Simulation summary

r2SCAN meta-GGA gives LaAlN₂ (space group Pnma, no. 62) a volumetric mass density of 5.56 g cm⁻³, an energy relative to competing phases of 126 meV/atom and a cohesive energy of 5.74 eV per atom.

r2SCAN meta-GGA predicts that InZr₂SiN₅ (space group Cm, no. 8) has a volumetric mass density of 5.91 g cm⁻³, an energy relative to competing phases of 60 meV/atom and a cohesive energy of 5.94 eV per atom.

r2SCAN meta-GGA predicts that Ba3AlN3 (space group P63/m) has a volumetric mass density of 4.92 g cm⁻³, an energy relative to competing phases of 79 meV/atom and a cohesive energy of 4.31 eV per atom.

r2SCAN+rVV10 predicts that amorphous Ba/Ge-doped Ta₂O₅ (15 cation % Ba and 9 cation % Ge) (remark: a learned potential made the glass) has a gravimetric density of 7.044 g cm⁻³, an E-modulus of 78.689 GPa, an average coordination number of the cations of 5.921, a mean nearest-neighbour bond distance of 2.128 angstrom and an E_form of -2.993 eV per atom.

r2SCAN meta-GGA predicts that Ba₅SrO₆ (space group C2/m, no. 12) has a volumetric mass density of 5.85 g cm⁻³, an energy relative to competing phases of 13 meV/atom and a cohesive energy of 5.20 eV per atom.

r2SCAN+rVV10 predicts that gallium sesquitelluride (space group Imm2, no. 44) has a volumetric mass density of 5.54 g cm⁻³, an energy relative to competing phases of 11 meV/atom and a cohesive energy of 3.09 eV per atom. In the lab, Ga2Te3 (F-43m) shows a cohesive energy of 3.04 eV per atom (heats of formation). In the lab, Ga2Te3 (sphalerite, F-43m) shows a density of 5.75 g/cm³.

r2SCAN meta-GGA gives YVFe₂ (space group P4/mmm, no. 123) a volumetric mass density of 6.37 g cm⁻³.

r2SCAN meta-GGA predicts that dirubidium tungstate (space group C2/m, no. 12) has a volumetric mass density of 4.86 g cm⁻³, an energy relative to competing phases of -122 meV/atom and a cohesive energy of 5.34 eV per atom.

r2SCAN meta-GGA predicts that potassium tetrahydridozincate (space group Pnma, no. 62) has a volumetric mass density of 2.16 g cm⁻³, an energy relative to competing phases of -51 meV/atom and a cohesive energy of 2.11 eV per atom.

r2SCAN meta-GGA predicts that Ba3Sc2O5Se (space group P4/mmm) has a volumetric mass density of 5.47 g cm⁻³, an energy relative to competing phases of -13 meV/atom and a cohesive energy of 6.07 eV per atom.

r2SCAN meta-GGA gives ordered Mg₀.₆Cd₀.₄O (space group P2₁/m, no. 11) a volumetric mass density of 5.72 g cm⁻³, an energy relative to competing phases of 58 meV/atom and a cohesive energy of 4.38 eV per atom.

SCAN predicts that K₄(OCN)Br₃ (space group Pnma, no. 62) has a volumetric mass density of 2.51 g cm⁻³.

r2SCAN meta-GGA predicts that amorphous iron-cobalt-boron (45 at.% Fe, 25 at.% Co and 30 at.% B) (remark: a learned potential made the glass) has a gravimetric density of 7.460 g cm⁻³, a ⟨CN⟩ of 11.815, a mean nearest-neighbour bond distance of 2.387 angstrom and an E_form of -0.031 eV per atom.

r2SCAN meta-GGA predicts that Mg₂Ir₅ZnB₂ (space group P4/mbm, no. 127) has a volumetric mass density of 14.1 g cm⁻³.

r2SCAN meta-GGA predicts that Mg₃Zn₅Pt₄O₁₆ (space group Cmm2, no. 35) has a volumetric mass density of 7.70 g cm⁻³, an energy relative to competing phases of 18 meV/atom and a cohesive energy of 4.41 eV per atom.

r2SCAN meta-GGA predicts that SrBi₂O₆ (space group P-31m, no. 162) has a volumetric mass density of 6.92 g cm⁻³, an energy relative to competing phases of 21 meV/atom and a cohesive energy of 4.09 eV per atom.

r2SCAN+rVV10 predicts that amorphous Al44Y23Hf19Ti14 oxide (remark: a learned potential made the glass) has a specific mass of 5.15 g cm⁻³.

r2SCAN+U predicts that La₂CuCoO₆ (space group P2₁/c, no. 14) has a volumetric mass density of 7.06 g cm⁻³.

r2SCAN+rVV10 predicts that Sc3Sb2S (space group P-3m1) has a volumetric mass density of 5.07 g cm⁻³, an energy relative to competing phases of 55 meV/atom, a cohesive energy of 4.97 eV per atom and a Fermi-level density of states of 0.31 per eV per atom.

r2SCAN+rVV10 gives amorphous Y-Sc-La-Zr-O (cation ratio Y:Sc:La:Zr = 40:29:17:14) (remark: a learned potential made the glass) a gravimetric density of 5.093 g cm⁻³, an E-modulus of 115.688 GPa, an average coordination number of the cations of 6.162, a mean nearest-neighbour bond distance of 2.252 angstrom and an E_form of -3.786 eV per atom.

r2SCAN+rVV10 predicts that amorphous Hf-Zr-Al-Nb-O (cation ratio Hf:Zr:Al:Nb = 50:27:13:10) (remark: a learned potential made the glass) has a gravimetric density of 7.177 g cm⁻³, an E-modulus of 135.945 GPa, an average coordination number of the cations of 6.148, a mean nearest-neighbour bond distance of 2.069 angstrom and an E_form of -3.552 eV per atom.

r2SCAN meta-GGA predicts that Sc5ZrAu6 (space group Immm) has a volumetric mass density of 10.7 g cm⁻³.

r2SCAN meta-GGA gives Ga₄Se₃STe₂ (space group Cm, no. 8) a volumetric mass density of 4.701 g cm⁻³, a mean nearest-neighbour (NN) spacing of 2.414 angstrom, a lattice constant a of 12.77 angstrom, a b of 7.287 angstrom, a c-axis lattice parameter of 7.298 angstrom and a cell angle beta (conventional cell) of 123.3 °.

r2SCAN+U gives MnAs₂O₆ (space group P-31m, no. 162) a volumetric mass density of 5.29 g cm⁻³ and an energy relative to competing phases of -57 meV/atom.

r2SCAN meta-GGA gives MnZn₂As₂ (space group P4₂/nmc, no. 137) a volumetric mass density of 5.52 g cm⁻³, an energy relative to competing phases of 19 meV/atom and a cohesive energy of 2.65 eV per atom.

r2SCAN+rVV10 predicts that GeSb₃S₆ (space group R3, no. 146) has a volumetric mass density of 3.89 g cm⁻³, an energy relative to competing phases of 122 meV/atom, a cohesive energy of 3.30 eV per atom and a Fermi-level density of states of 0.27 per eV per atom.

HSE06 hybrid DFT gives Y₂Ga₃ScN₆ (space group C2, no. 5) a volumetric mass density of 6.202 g cm⁻³, a mean nearest-neighbour (NN) spacing of 2.153 angstrom, a lattice constant a of 5.567 angstrom, a b of 9.548 angstrom, a c-axis lattice parameter of 5.532 angstrom and a cell angle beta (conventional cell) of 110.0 °.

HSE06 hybrid DFT predicts that AgIrS2 (space group R-3m) has a volumetric mass density of 8.594 g cm⁻³, a mean nearest-neighbour (NN) spacing of 2.503 angstrom, a lattice constant a of 3.540 angstrom, a c-axis lattice parameter of 19.45 angstrom and an average distance from the Ag site to its 6 nearest neighbors of 2.878 angstrom.

HSE06 hybrid DFT predicts that SrSn₂S₃ (space group I4/mmm, no. 139) has a volumetric mass density of 4.555 g cm⁻³, a mean nearest-neighbour (NN) spacing of 2.884 angstrom, a lattice constant a of 4.161 angstrom, a c-axis lattice parameter of 17.74 angstrom and an average distance from the Sr site to its 6 nearest neighbors of 2.968 angstrom.

r2SCAN meta-GGA predicts that Fe₃Zn₂ (space group P-1, no. 2) has a volumetric mass density of 7.93 g cm⁻³, an energy relative to competing phases of 43 meV/atom, a cohesive energy of 3.36 eV per atom and a Fermi-level density of states of 0.43 per eV per atom.

r2SCAN+rVV10 predicts that amorphous Si-Al-O (cation ratio Si:Al = 60:40) (remark: a learned potential made the glass) has a gravimetric density of 2.418 g cm⁻³, an E-modulus of 77.585 GPa, an average coordination number of the cations of 4.081, a mean nearest-neighbour bond distance of 1.687 angstrom and an E_form of -3.011 eV per atom.

DFT (PBEsol) predicts that ZrCoRh₂ (space group P4/mmm, no. 123) has a volumetric mass density of 10.44 g cm⁻³, an energy relative to competing phases of 66 meV/atom and a Fermi-level density of states of 1.12 per eV per atom.